Simulation summary

CaxLa1−xVO3 (x = 0.75) in Pnma, random-alloy phase / r2SCAN+U / ΔE_f: -3.03 eV/atom
Sn5Se4Te in R-3m / PET-MAD-S 1.6 (machine-learned potential) / volume per atom: 28.4 Å³ per atom
Y2PdGa7 in C222, La substituting for Y, 1 in 6 / DFT-PBEsol (remark: doubtful: it relaxed to a cell whose proportions differ from the given one's by over 8%) / DOS near E_F (about ±0.4 eV): 0.321 states/eV per atom
Li2NiIn in F-43m / PET-OMat-S (machine-learned potential) / Voigt–Reuss–Hill shear modulus: 25.49 GPa / E_VRH: 66.53 GPa / elastic stiffness coefficient c11: 73.13 GPa / elastic stiffness coefficient c12: 48.67 GPa / elastic stiffness coefficient c44: 41.50 GPa / Poisson's ratio ν_H in the Hill approximation: 0.305
Rb2TeSe4 in C2/m / r2SCAN+rVV10 / bulk modulus B: 21 GPa
cubic GaAs(110) covered by triclinic Ca2V2O7(001) / r2SCAN+rVV10 with HSE06 band edges / band offset VBM(Ca2V2O7) − VBM(GaAs): -3.56 eV / band offset CBM(Ca2V2O7) − CBM(GaAs): -0.358 eV
SrCaPtGa in Amm2 / DFT (r2SCAN) / calculated energy gap including spin-orbit interaction: 0.00 eV
LiInMn2Sn2 in Imma / DFT-PBEsol / shear sound speed (polycrystalline): 1.834 km s⁻¹ / elastic Debye temperature θ_D: 228.4 K
junction between InxAl1−xP (x = 0.5625) and Ge, strained to MgS0.5625Se0.4375 (110) / HSE06+SOC (remark: this method failed a lab check: barrier for electrons) / band offset CBM(Ge) − CBM(In0.5625Al0.4375P): -0.576 eV
IrPt4 in R-3m / DFT (r2SCAN) / electronic density of states N(E_F) with SO coupling: 1.55 per eV per atom / cohesive energy including spin-orbit coupling: 5.36 eV/atom
Ti4TaW3Al2 in P4mm / MACE-MPA-0 (machine-learned potential) / Voigt–Reuss–Hill shear modulus: 68.08 GPa / E_VRH: 177.9 GPa / elastic stiffness coefficient c11: 231.3 GPa / elastic stiffness coefficient c12: 133.7 GPa / elastic stiffness coefficient c13: 106.8 GPa / elastic stiffness coefficient c33: 224.5 GPa
Al3NPAs in P3m1, uniaxially strained by +2% along [1-100] / DFT (r2SCAN) / lowest zone-center optical phonon frequency (negative if imaginary): 52.83 cm-1